Computed values

Na2 O2 Pb1 (Cmcm) by HSEsol -> net moment per formula unit 0.00 μB
O3 Sn1 Zr1 (R-3) by r2SCAN+rVV10 -> magnetic moment per formula unit 0.00 μB
Li2 Mo4 O13 (P-1) by r2SCAN+U -> total magnetic moment per formula unit 0.00 μB
Co3 Fe7 Ni1 Pd3 (P4mm) by DFT (PBE) (remark: another spin order may be lower) -> magnetic moment 26.50 μB per formula unit
B1 Be1 W1 (P-62m) by r2SCAN meta-GGA -> total magnetic moment per formula unit 0.00 μ_B
Ni3 P1 (I-4) by r2SCAN meta-GGA -> net magnetic moment 0.00 μB/formula unit
Ge3 Pr1 Rh1 (I4mm) by r2SCAN meta-GGA (remark: 4f moments left out) -> total magnetic moment 0.00 μB per formula unit
Cu1 Ho1 Mg1 (P-62m) by r2SCAN meta-GGA (remark: 4f moments left out) -> magnetic moment 0.00 μB/formula unit
La2NiPtO6 (P21/c) by r2SCAN+U -> total magnetic moment 0.00 μB per formula unit
C1 Ga1 Mg1 N3 (P3m1) by r2SCAN meta-GGA -> total spin moment 0.00 μB/formula unit
FePtMn2Ni4 (Amm2) by MVS (remark: another spin order may be lower) -> net magnetic moment 13.62 μB per formula unit
Ca1 Hf1 Se6 Y2 (C2/m) by r2SCANh -> total spin moment 0.00 μB/formula unit
Ge1 S6 Si1 Sn1 (P-1) by r2SCAN+rVV10 -> total magnetic moment per formula unit 0.00 μB
K1 O3 Ti1 Tl1 (Pbcm) by r2SCAN meta-GGA -> magnetic moment 0.00 μB/formula unit
Cd1 Ce1 Cs1 Se3 (Cmcm) by AM05 -> net magnetic moment 1.00 μB per formula unit
Mo1 Re1 Se8 Ta2 (P3m1) by PBE+D3(BJ) -> magnetic moment 0.44 μB/formula unit
Be4 S4 Sn1 (R-3m) by r2SCAN+rVV10 -> net magnetic moment 0.00 μB per formula unit
Al1 In3 Se6 (P1) by r2SCAN+rVV10 -> total magnetic moment 0.00 μB per formula unit
Ca2 Mn1 N3 (P-1) by WC -> net moment per formula unit 0.00 μB
Ag1 Au1 Cu1 Te6 Y3 (P3m1) by HSE06 hybrid DFT -> magnetic moment per formula unit 0.00 μB
Br6 Cd1 Mn2 (C2/m) by rev-vdW-DF2 (remark: other calculations of this phase find no net moment) -> total magnetic moment 10.00 μB per formula unit
Al2 Gd1 Pt5 (I4/mmm) by optB86b-vdW+U (remark: another spin order may be lower) -> total spin moment 7.05 μB per formula unit
Ba1 Cr1 Li2 O4 (I-42m) by AM05+U (remark: another spin order may be lower) -> total magnetic moment per formula unit 2.0 μB
Rh1 Sb2 Y1 (P4/nmm) by r2SCAN meta-GGA -> total magnetic moment 0.38 μB/formula unit